Calculated properties

Q: What does r2SCAN+U give for PbNiPuO<sub>6</sub> [P-31c]?
A: The nearest-neighbour bond length d(Pu–O) is 2.01 Å, the nearest-neighbour bond length d(Ni–O) is 2.05 Å and the nearest-neighbour bond length d(Pb–O) is 2.32 Å.

Q: What does r²SCAN give for Nb3Be3Ga2 [Cmcm]?
A: The distance between nearest beryllium atoms is 2.07 Å, the nearest-neighbour bond length d(Be–Ga) is 2.27 Å and the nearest-neighbour bond length d(Nb–Be) is 2.56 Å.

Task: estimate the r2SCAN+U result for Ba<sub>3</sub>InPu<sub>2</sub>O<sub>9</sub> [P1].
Answer: nearest-neighbour bond length d(Pu–O) 2.11 Å, nearest-neighbour bond length d(In–O) 2.14 Å and nearest-neighbour bond length d(Ba–O) 2.80 Å

Q: What does r2SCAN+rVV10 give for Ba<sub>6</sub>RhSb<sub>2</sub> [P-62m]?
A: The nearest-neighbour bond length d(Ba–Rh) is 3.24 Å and the nearest-neighbour bond length d(Ba–Sb) is 3.53 Å.

Q: What does r2SCAN+rVV10 give for C<sub>7</sub>H<sub>8</sub>N<sub>4</sub> [P2<sub>1</sub>2<sub>1</sub>2]?
A: The nearest-neighbour bond length d(C–H) is 1.08 Å and the nearest-neighbour bond length d(C–N) is 1.32 Å.

Task: estimate the r²SCAN result for Ni<sub>3</sub>In<sub>2</sub>S<sub>2</sub> shandite.
Answer: nearest-neighbour bond length d(Ni–S) 2.15 Å and nearest-neighbour bond length d(Ni–In) 2.69 Å

Q: What does r²SCAN give for Ca<sub>2</sub>ZrRh<sub>4</sub>As<sub>3</sub> [P-4m2]?
A: The nearest-neighbour bond length d(Rh–As) is 2.43 Å, the nearest-neighbour bond length d(Zr–Rh) is 2.62 Å and the nearest-neighbour bond length d(Ca–As) is 3.09 Å.

Q: What does r2SCAN+rVV10 give for C13H15ClN2O4 [P-1]?
A: The nearest-neighbour bond length d(H–N) is 1.03 Å, the nearest-neighbour bond length d(C–H) is 1.08 Å, the nearest-neighbour bond length d(C–O) is 1.22 Å, the distance between nearest nitrogen atoms is 1.29 Å, the nearest-neighbour bond length d(C–N) is 1.32 Å and the nearest-neighbour bond length d(C–Cl) is 1.79 Å.

Task: estimate the r²SCAN result for ordered SrGa<sub>0.75</sub>Al<sub>0.25</sub> [Pmm2].
Answer: distance between nearest gallium atoms 2.59 Å, nearest-neighbour bond length d(Ga–Al) 2.60 Å, nearest-neighbour bond length d(Sr–Ga) 3.35 Å and nearest-neighbour bond length d(Sr–Al) 3.38 Å

Q: What does r2SCAN+rVV10 give for LiEuBr<sub>4</sub> [I4<sub>1</sub>/a]?
A: The nearest-neighbour bond length d(Li–Br) is 2.52 Å and the nearest-neighbour bond length d(Eu–Br) is 2.99 Å.

Q: What does r²SCAN give for Sc<sub>2</sub>Ni<sub>6</sub>B [Fm-3m]?
A: The nearest-neighbour bond length d(Ni–B) is 1.96 Å and the nearest-neighbour bond length d(Sc–Ni) is 2.66 Å.

Task: estimate the r²SCAN result for Dy<sub>7</sub>Co<sub>4</sub>InGe<sub>12</sub> [P4/m].
Answer: nearest-neighbour bond length d(Co–Ge) 2.31 Å, nearest-neighbour bond length d(Dy–Ge) 2.93 Å and nearest-neighbour bond length d(In–Ge) 2.97 Å

Task: estimate the r2SCAN+U+rVV10 result for Ag2VBr6 [C2/c].
Answer: nearest-neighbour bond length d(V–Br) 2.29 Å and nearest-neighbour bond length d(Ag–Br) 2.49 Å

Task: estimate the r²SCAN result for Co<sub>5</sub>Ga<sub>3</sub>Sn<sub>2</sub> [Cmcm].
Answer: nearest-neighbour bond length d(Co–Ga) 2.39 Å, distance between nearest cobalt atoms 2.54 Å and nearest-neighbour bond length d(Co–Sn) 2.56 Å

Task: estimate the r2SCAN+rVV10 result for C<sub>9</sub>H<sub>6</sub>F<sub>3</sub>NOS [P2<sub>1</sub>].
Answer: nearest-neighbour bond length d(H–O) 1.00 Å, nearest-neighbour bond length d(C–H) 1.08 Å, nearest-neighbour bond length d(C–N) 1.30 Å, nearest-neighbour bond length d(C–F) 1.34 Å, distance between nearest carbon atoms 1.39 Å and nearest-neighbour bond length d(C–S) 1.73 Å

Task: estimate the r²SCAN result for Mg<sub>2</sub>Rh<sub>3</sub>As [R-3m].
Answer: nearest-neighbour bond length d(Rh–As) 2.43 Å and nearest-neighbour bond length d(Mg–Rh) 2.80 Å

Task: estimate the r2SCAN+U+rVV10 result for KCuMoCl<sub>6</sub> [C2/c].
Answer: nearest-neighbour bond length d(Cu–Cl) 2.32 Å, nearest-neighbour bond length d(Mo–Cl) 2.43 Å and nearest-neighbour bond length d(K–Cl) 3.06 Å

Task: estimate the r2SCAN+U result for Ca<sub>3</sub>CoAl<sub>4</sub>O<sub>10</sub> [Pca2<sub>1</sub>].
Answer: nearest-neighbour bond length d(Al–O) 1.73 Å, nearest-neighbour bond length d(Co–O) 1.93 Å and nearest-neighbour bond length d(Ca–O) 2.31 Å

Task: estimate the r²SCAN result for IrPtGe6S2 [P-1].
Answer: nearest-neighbour bond length d(Ge–S) 2.37 Å, nearest-neighbour bond length d(Ir–Ge) 2.42 Å and nearest-neighbour bond length d(Pt–Ge) 2.49 Å

Q: What does r²SCAN give for Ho<sub>4</sub>RhIn [F-43m]?
A: The nearest-neighbour bond length d(Ho–Rh) is 2.79 Å, the distance between nearest indium atoms is 3.17 Å and the nearest-neighbour bond length d(Ho–In) is 3.21 Å.

Q: What does r²SCAN give for BaCuTeO<sub>6</sub> [P312]?
A: The nearest-neighbour bond length d(Te–O) is 1.93 Å, the nearest-neighbour bond length d(Cu–O) is 1.94 Å and the nearest-neighbour bond length d(Ba–O) is 2.68 Å.

Q: What does r²SCAN give for Sm<sub>2</sub>Ti<sub>2</sub>O<sub>7</sub> [Fd-3m]?
A: The nearest-neighbour bond length d(Ti–O) is 1.97 Å and the nearest-neighbour bond length d(Sm–O) is 2.22 Å.

Task: estimate the r²SCAN result for VPt<sub>2</sub>Al<sub>4</sub> [R-3m].
Answer: nearest-neighbour bond length d(Pt–Al) 2.53 Å and nearest-neighbour bond length d(V–Al) 2.67 Å

Q: What does r²SCAN give for MgAl<sub>2</sub> [P6<sub>3</sub>/mmc]?
A: The distance between nearest aluminum atoms is 2.64 Å and the nearest-neighbour bond length d(Mg–Al) is 3.14 Å.

Q: What does r2SCAN+rVV10 give for C<sub>10</sub>H<sub>13</sub>NOS [P-1]?
A: The nearest-neighbour bond length d(H–N) is 1.02 Å, the nearest-neighbour bond length d(C–H) is 1.08 Å, the nearest-neighbour bond length d(C–O) is 1.32 Å, the distance between nearest carbon atoms is 1.38 Å and the nearest-neighbour bond length d(C–S) is 1.68 Å.

Task: estimate the r2SCAN+rVV10 result for C<sub>15</sub>H<sub>19</sub>ClN<sub>2</sub>OS [P-1].
Answer: nearest-neighbour bond length d(H–N) 1.03 Å, nearest-neighbour bond length d(C–H) 1.08 Å, nearest-neighbour bond length d(C–O) 1.22 Å, nearest-neighbour bond length d(C–N) 1.33 Å, distance between nearest carbon atoms 1.39 Å and nearest-neighbour bond length d(C–S) 1.69 Å

Task: estimate the r2SCAN+rVV10 result for C<sub>16</sub>H<sub>10</sub> [P2<sub>1</sub>/c].
Answer: nearest-neighbour bond length d(C–H) 1.08 Å and distance between nearest carbon atoms 1.22 Å

Q: What does r²SCAN give for SrCuTeF [P4/nmm]?
A: The nearest-neighbour bond length d(Sr–F) is 2.51 Å and the nearest-neighbour bond length d(Cu–Te) is 2.66 Å.

Q: What does r2SCAN+rVV10 give for C<sub>15</sub>H<sub>11</sub>Br<sub>2</sub>CuN<sub>2</sub>O [P-1]?
A: The nearest-neighbour bond length d(H–C) is 1.08 Å, the nearest-neighbour bond length d(C–O) is 1.23 Å, the nearest-neighbour bond length d(N–C) is 1.30 Å, the distance between nearest carbon atoms is 1.38 Å, the nearest-neighbour bond length d(C–Br) is 1.90 Å and the nearest-neighbour bond length d(N–Cu) is 1.92 Å.

Q: What does r²SCAN give for Ti<sub>3</sub>Ir<sub>2</sub>Zn<sub>2</sub> [Cmmm]?
A: The distance between nearest zinc atoms is 2.35 Å, the nearest-neighbour bond length d(Ir–Zn) is 2.61 Å and the distance between nearest titanium atoms is 2.70 Å.

Task: estimate the r2SCAN+U result for selenate jarosite KFe<sub>3</sub>(SeO<sub>4</sub>)<sub>2</sub>(OH)<sub>6</sub>.
Answer: nearest-neighbour bond length d(H–O) 0.97 Å, nearest-neighbour bond length d(Se–O) 1.63 Å, nearest-neighbour bond length d(Fe–O) 1.99 Å and nearest-neighbour bond length d(K–O) 2.89 Å

Task: estimate the r2SCAN+rVV10 result for PrTbYb<sub>2</sub>S<sub>6</sub> [P2<sub>1</sub>/m].
Answer: nearest-neighbour bond length d(Yb–S) 2.63 Å, nearest-neighbour bond length d(Tb–S) 2.70 Å and nearest-neighbour bond length d(Pr–S) 2.92 Å